Within harmonic phonons (r2SCAN, with PBE+U's Born charges), MgNpO$_4$ [Cmmm] is found to have an upper-to-lower edge frequency ratio of the lowest phonon band gap (r2SCAN, 1 if no gap) of 1, a r²SCAN maximum phonon frequency ω$_{max}$ of 791 1/cm, a minimum optical phonon frequency at q = 0 (r2SCAN, imaginary given as negative) of 120 1/cm and a harmonic heat capacity C$_V$ at 298 K (r2SCAN) of 117.0 J/(mol K). Within r2SCAN, harmonic, Be$_3$As$_2$ [I$\bar{4}$2d] is found to have an upper-to-lower edge frequency ratio of the lowest phonon band gap (r2SCAN, 1 if no gap) of 1.34, a zero-point energy (ZPE) calculated with r2SCAN of 58.3 meV/atom and a DFT (r2SCAN) vibrational entropy at T = 298 K of 107.0 J/(mol K). RbIr2P2 [I4/mmm] (element: Ir) was studied in r2SCAN, harmonic, where its upper-to-lower edge frequency ratio of the lowest phonon band gap (r2SCAN, 1 if no gap) equals 1.66, its zero-point energy (ZPE) calculated with r2SCAN equals 37.1 meV/atom, its DFT (r2SCAN) vibrational entropy at T = 298 K equals 163.5 J/(mol K), its r2SCAN Ir-projected mean phonon frequency ⟨ω⟩ equals 139 1/cm, its Ir-sublattice mean force constant at the r2SCAN level equals 284 N/m and its RMS displacement of Ir along one axis at 0 K (r2SCAN) equals 0.0294 Å. ScIr$_3$B [Pm$\bar{3}$m] was studied in r2SCAN, harmonic, where its upper-to-lower edge frequency ratio of the lowest phonon band gap (r2SCAN, 1 if no gap) equals 2.54, its zero-point energy (ZPE) calculated with r2SCAN equals 46.5 meV/atom and its DFT (r2SCAN) vibrational entropy at T = 298 K equals 155.0 J/(mol K).